Calculated properties

tetragonal ThNBr (P4/nmm) / PBEsol (remark: doubtful: it relaxed to a cell whose proportions differ from the given one's by over 8%) / unit-cell volume 123.6 Å³ / number of atoms in the cell 6
rhombohedral NiNb₂F₁₂ (R3̄) / r²SCAN+U+rVV10 / cell volume V (hexagonal axes) 581.9 Å³ / number of atoms in the cell 45 / volume per atom 12.93 Å³
rock-salt UO / r²SCAN+D3 / unit cell volume (Z = 4) 114.5 Å³
tetragonal ScRu₄Sn₃ (I4/mmm) / r2SCAN / unit cell volume 259.8 Å³ / number of atoms in the cell 16
KNa2CuF6 (P21/c) / r2SCAN / volume of the unit cell 274.2 Å³ / number of formula units Z 2 / volume per atom 13.71 Å³
trigonal Al₂GeSe₄ (P3̄m1) / r²SCAN+D4 / cell volume V (Z = 1) 172.9 Å³
lanarkite (Pb₂SO₅) / r2SCAN / conventional cell volume (32 atoms) 503.1 Å³
trigonal ReSTe (P3̄m1) / PBE+D3(BJ) / unit-cell volume (Z = 2) 119.7 Å³
NiSeS (F-43m) / r²SCAN+rVV10 / unit cell volume 877.4 Å³ / number of formula units Z 16
orthorhombic Fe₂PtPd₃Ni₂ (Amm2) / vdW-DF2 / cell volume 239.0 Å³ / number of formula units Z 2 / volume per atom 14.94 Å³
rhombohedral KAsF₆ (R3̄) / r²SCAN+rVV10 / unit-cell volume (hexagonal axes) 346.6 Å³ / number of atoms in the cell 24 / volume per atom 14.44 Å³
BaSnHfZrO6 (R3m) / MACE-MPA-0 (machine-learned potential) / cell volume (hexagonal axes, 30 atoms) 456.4 Å³
HfPdCuSn (F-43m) / BLYP / unit cell volume (Z = 4) 294.0 Å³
trigonal Ca₂H₃I (P3̄m1) / r²SCAN+rVV10 / unit cell volume (Z = 1) 98.58 Å³ / volume per atom 16.43 Å³
trigonal Hf₂Ta₃NbC₆ (P3̄m1) / PBEsol / volume of the conventional unit cell (12 atoms) 136.0 Å³
w-BN (P63mc) / PBEsol / volume of the conventional unit cell 23.54 Å³ / number of atoms in the cell 4 / volume per atom 5.886 Å³
hexagonal NbC (P6̄m2) / PBE / unit cell volume (Z = 1) 23.25 Å³ / volume per atom 11.62 Å³
rhombohedral CuPdSn₆ (R3̄) / r2SCAN / unit cell volume (hexagonal axes) 572.9 Å³ / number of formula units Z 3
monoclinic GaAl₆P₇ (Cm) / PBEsol / unit cell volume 571.8 Å³ / number of formula units Z 2
cubic InN / r2SCAN / conventional cell volume (8 atoms) 125.0 Å³
monoclinic La₃Au₄Al₇ (C2/m) / r2SCAN / unit cell volume (28 atoms) 580.2 Å³
orthorhombic Pb₂SiS₄ (Ama2) / PBEsol / unit cell volume (Z = 4) 670.0 Å³
tetragonal TiNbRu₄Al₂ (P4/mmm) / PBEsol / conventional cell volume (8 atoms) 112.1 Å³
tetragonal Pb₂TiSnO₆ (P4mm) / r2SCAN / unit cell volume 132.6 Å³ / number of atoms in the cell 10 / volume per atom 13.26 Å³
monoclinic Na₂LuScSeS₃ (Pm) / AM05 / volume of the conventional unit cell 170.8 Å³ / number of atoms in the cell 8
CaUZr22O24N16 (Pm) / r²SCANh / cell volume (Z = 1) 920.3 Å³
β-Ti / GFN1-xTB (tight binding) / unit cell volume (2 atoms) 35.60 Å³ / volume per atom 17.80 Å³
trigonal LaYO₃ (P3m1) / PBEsol / cell volume 73.13 Å³ / number of atoms in the cell 5
Li5Sn2Bi (P4/nmm) / r2SCAN / volume of the unit cell 318.2 Å³ / number of formula units Z 2
Ta3W5 (Im-3m) / optB88-vdW / cell volume V 267.2 Å³ / number of formula units Z 2
LaCo2BGe (I4mm) / MACE-MPA-0 (machine-learned potential) / cell volume 156.4 Å³ / number of formula units Z 2 / volume per atom 15.64 Å³
tetragonal ordered MgSe₀.₅S₀.₅ (P4̄m2) / HSE06 / volume of the unit cell (4 atoms) 97.88 Å³ / volume per atom 24.47 Å³